At the PET-OMAD-S (machine-learned potential) level, tetragonal TaNbCu₃Ti₃ (P4mm, #99) shows a unit cell volume of 119.2 Å³ and a number of atoms in the cell of 8.
At the PBEsol level, orthorhombic TaNbN$_2$ (Amm2) shows a unit cell volume (8 atoms) of 83.56 Å³.
According to r²SCAN, tetragonal Zr$_2$Rh (I4/mcm) has a unit cell volume of 238.5 Å³, a number of atoms in the cell of 12 and a volume per atom of 19.87 Å³.
At the PET-MAD-S 1.6+D3(BJ) (machine-learned potential) level, monoclinic FrK$_2$AgAu$_2$As$_2$ (C2/m) shows a unit cell volume of 461.9 Å³, a number of formula units Z of 2 and a volume per atom of 28.87 Å³.
At the PBE level, Cs2HfI6 (Fm-3m) shows a unit cell volume (36 atoms) of 1731 Å³.
According to r²SCAN, trigonal CaZn$_2$O$_3$ (P3m1) has a unit cell volume (12 atoms) of 164.0 Å³ and a volume per atom of 13.66 Å³.
At the r²SCAN level, monoclinic Zr$_2$TiPt$_2$Ni (P2$_1$/m) shows a unit cell volume (Z = 2) of 208.4 Å³.
According to r²SCAN, tetragonal Fe$_{15}$Pd$_{44}$Be (P4/m) has a unit cell volume of 858.0 Å³ and a number of atoms in the cell of 60.